compound  space group  experimental value  functional  remark  result
Ag3PS4  Pmn2_1  -  r²SCAN  -  E_hull 0.0 meV per atom; energy of cohesion 3.24 eV atom⁻¹; ρ_calc 4.66 g/cm³
C18H12O14Yb2  P-1  -  r2SCAN+rVV10  -  E_hull 132 meV per atom; energy of cohesion 5.52 eV atom⁻¹; ρ_calc 2.75 g/cm³; formation enthalpy with spin-orbit coupling -0.938 eV atom⁻¹
Pb10ZnCr6Si2O32F2  P-1  density = 6.42 g/cm³ (hemihedrite, single crystal, directly measured)  r²SCAN  -  E_hull 4 meV per atom; energy of cohesion 4.78 eV atom⁻¹; ρ_calc 6.44 g/cm³; formation enthalpy with spin-orbit coupling -1.839 eV atom⁻¹
Cs2NaErBr6  Fm-3m  -  r2SCAN+rVV10  4f levels left out  E_hull 0.0 meV per atom; ρ_calc 4.47 g/cm³
K3CaHAs2O8  C2/m  -  r²SCAN  -  E_hull 0.0 meV per atom; energy of cohesion 4.36 eV atom⁻¹; ρ_calc 3.19 g/cm³
Mg4NiO4(OH)2  P-3m1  -  r2SCAN+U+rVV10  -  E_hull 24 meV per atom; ρ_calc 3.73 g/cm³
ZrIBr2  Ama2  -  r2SCAN+rVV10  -  E_hull 7 meV per atom; energy of cohesion 4.02 eV atom⁻¹; ρ_calc 4.69 g/cm³; formation enthalpy with spin-orbit coupling -1.413 eV atom⁻¹
C16H12Br2N4Zn  P-1  -  r2SCAN+rVV10  -  E_hull 236 meV per atom; energy of cohesion 5.07 eV atom⁻¹; ρ_calc 2.03 g/cm³
MgZrPd2Sb2  I-42d  -  r²SCAN  -  E_hull 0.0 meV per atom; energy of cohesion 4.28 eV atom⁻¹; ρ_calc 7.46 g/cm³; formation enthalpy with spin-orbit coupling -0.830 eV atom⁻¹
CdTe  Pnma  CdTe (F-43m): cohesive energy = 97 kcal/mol, or 2.1 eV per atom, density = 5.85 g/cm³ (300 K); CdTe (zincblende, F-43m): formation enthalpy = -22.1 kcal/mol  r2SCAN+rVV10  -  E_hull 79 meV per atom; energy of cohesion 2.35 eV atom⁻¹; ρ_calc 6.04 g/cm³; formation enthalpy with spin-orbit coupling -0.430 eV atom⁻¹
NaCu2RuCl8  P-1  -  r2SCAN+rVV10  -  E_hull 44 meV per atom; energy of cohesion 3.21 eV atom⁻¹; ρ_calc 3.35 g/cm³
C11H12Cl2N2OS2  P-1  -  r2SCAN+rVV10  -  E_hull 317 meV per atom; energy of cohesion 4.56 eV atom⁻¹; ρ_calc 1.60 g/cm³
C6H4N2O  P2_1/c  -  r2SCAN+rVV10  -  E_hull 423 meV per atom; energy of cohesion 5.16 eV atom⁻¹; ρ_calc 1.53 g/cm³
Tl3Dy2ErTe6  C2/m  -  r2SCAN+rVV10  4f levels left out  E_hull 0.0 meV per atom; ρ_calc 7.67 g/cm³; formation enthalpy with spin-orbit coupling -1.191 eV atom⁻¹
Ca3IBr5  Cmmm  -  r2SCAN+rVV10  -  E_hull 24 meV per atom; energy of cohesion 3.92 eV atom⁻¹; ρ_calc 3.47 g/cm³; formation enthalpy with spin-orbit coupling -2.193 eV atom⁻¹
ZnMnF4  P21/c  -  r2SCAN+U  -  E_hull 3 meV per atom; ρ_calc 4.41 g/cm³
K3Pb2PaO6  P-3m1  -  r²SCAN  -  E_hull 0.0 meV per atom; energy of cohesion 4.87 eV atom⁻¹; ρ_calc 6.06 g/cm³; formation enthalpy with spin-orbit coupling -2.216 eV atom⁻¹
RbLi6SbO6  R-3m  -  r²SCAN  -  E_hull 0.0 meV per atom; energy of cohesion 4.14 eV atom⁻¹; ρ_calc 4.02 g/cm³; formation enthalpy with spin-orbit coupling -2.005 eV atom⁻¹
double perovskite Sr2CaIrO6  -  -  r²SCAN  -  E_hull 0.0 meV per atom; energy of cohesion 5.35 eV atom⁻¹; ρ_calc 6.07 g/cm³; formation enthalpy with spin-orbit coupling -2.375 eV atom⁻¹
Ba3InSe4Br  I4/mcm  -  r2SCAN+rVV10  -  E_hull 0.0 meV per atom; energy of cohesion 4.39 eV atom⁻¹; ρ_calc 5.45 g/cm³
KTlF4  P31  density = 5.65 g/cm³ (measured density)  r²SCAN  -  E_hull 0.0 meV per atom; energy of cohesion 3.49 eV atom⁻¹; ρ_calc 5.54 g/cm³; formation enthalpy with spin-orbit coupling -2.393 eV atom⁻¹
KLiMnSe2  I-4m2  -  r²SCAN  -  E_hull 0.0 meV per atom; energy of cohesion 3.44 eV atom⁻¹; ρ_calc 3.56 g/cm³
La2U2S9  Pmma  -  r²SCAN  -  E_hull 50 meV per atom; energy of cohesion 5.30 eV atom⁻¹; ρ_calc 6.19 g/cm³; formation enthalpy with spin-orbit coupling -1.814 eV atom⁻¹
marinite Li2Mn(SO4)2  -  -  r2SCAN+U  -  E_hull 0.0 meV per atom; ρ_calc 2.75 g/cm³
Sr2PtZrO6  Fm-3m  -  r²SCAN  -  E_hull 0.0 meV per atom; energy of cohesion 5.87 eV atom⁻¹; ρ_calc 7.03 g/cm³; formation enthalpy with spin-orbit coupling -2.678 eV atom⁻¹
Cs3ScSb2  Ibam  -  r2SCAN+rVV10  -  E_hull 0.0 meV per atom; energy of cohesion 2.81 eV atom⁻¹; ρ_calc 4.09 g/cm³; formation enthalpy with spin-orbit coupling -0.789 eV atom⁻¹
K2BiHCl6  P1  -  r2SCAN+rVV10  -  E_hull 47 meV per atom; energy of cohesion 3.01 eV atom⁻¹; ρ_calc 2.96 g/cm³; formation enthalpy with spin-orbit coupling -1.506 eV atom⁻¹
GdVO2(SeO3)2  P2_1/m  -  r²SCAN  -  E_hull 0.0 meV per atom; energy of cohesion 5.03 eV atom⁻¹; ρ_calc 5.14 g/cm³
C8H10N2O2  P2_1  -  r2SCAN+rVV10  -  E_hull 231 meV per atom; energy of cohesion 4.76 eV atom⁻¹; ρ_calc 1.43 g/cm³
Be2CoBr6  C2/c  -  r2SCAN+U+rVV10  -  E_hull 34 meV per atom; ρ_calc 3.91 g/cm³
Rb3CrPu2Se6  C2/m  -  r2SCAN+rVV10  -  E_hull 46 meV per atom; energy of cohesion 4.02 eV atom⁻¹; ρ_calc 5.98 g/cm³; formation enthalpy with spin-orbit coupling -1.524 eV atom⁻¹
CaAgFeF6  P4_2nm  -  r2SCAN+U  -  E_hull 40 meV per atom; ρ_calc 3.99 g/cm³